Computed values

Y-Pd-In-Ga compound YPd4In2Ga [R-3m]; r²SCAN; bulk resistivity times mean free path along the axis where the product is largest 14.4 ×10⁻¹⁶ Ω m²
Mg-Ga compound Mg3Ga11 [Immm]; r²SCAN; bulk resistivity times mean free path along the axis where the product is largest 14.9 ×10⁻¹⁶ Ω m²
LuFe2Si2 (lutetium iron silicide) [I4/mmm]; r²SCAN; bulk resistivity times mean free path along the axis where the product is largest 22.3 ×10⁻¹⁶ Ω m²; spin polarization of the current 78 %
La2PdAu2 [C2/m]; r²SCAN; bulk resistivity times mean free path along the axis where the product is largest 33.5 ×10⁻¹⁶ Ω m²
Hf-Zr-Ag compound Hf2ZrAg [P4/mmm]; r²SCAN; bulk resistivity times mean free path along the axis where the product is largest 24.9 ×10⁻¹⁶ Ω m²
CoFeS4 (cobalt iron sulfide) [P2/m]; r²SCAN; bulk resistivity times mean free path along the axis where the product is largest 49.6 ×10⁻¹⁶ Ω m²; spin polarization of the current 100 %
Ca-Pt-Cu-Al compound Ca2Pt4CuAl3 [P-4m2]; r²SCAN; bulk resistivity times mean free path along the axis where the product is largest 20.9 ×10⁻¹⁶ Ω m²
La4ScTe5 [R-3m]; r²SCAN+rVV10; bulk resistivity times mean free path along the axis where the product is largest 17.1 ×10⁻¹⁶ Ω m²
Sc3In2Ga [P4/mmm]; r²SCAN; bulk resistivity times mean free path along the axis where the product is largest 27.3 ×10⁻¹⁶ Ω m²
Pd5AgSi (palladium silver silicide) [P4/mmm]; r²SCAN; bulk resistivity times mean free path along the axis where the product is largest 16.4 ×10⁻¹⁶ Ω m²
Ni-Ir-Zn compound Ni6IrZn5 [Immm]; r²SCAN; bulk resistivity times mean free path along the axis where the product is largest 18.1 ×10⁻¹⁶ Ω m²
Sn4SbTe7 [P-3m1]; r²SCAN+rVV10; bulk resistivity times mean free path along the axis where the product is largest 46.8 ×10⁻¹⁶ Ω m²
Pd-Al-Bi compound Pd8AlBi2 [C2/m]; r²SCAN; bulk resistivity times mean free path along the axis where the product is largest 19.1 ×10⁻¹⁶ Ω m²
Y-Ir-Ga compound YIr2Ga2 [I4/mmm]; r²SCAN; bulk resistivity times mean free path along the axis where the product is largest 18.6 ×10⁻¹⁶ Ω m²
V3Ni4Pt [I4/mmm]; r²SCAN; bulk resistivity times mean free path along the axis where the product is largest 15.6 ×10⁻¹⁶ Ω m²
W-Mo compound W4Mo [I4/m]; r²SCAN; bulk resistivity times mean free path along the axis where the product is largest 8.90 ×10⁻¹⁶ Ω m²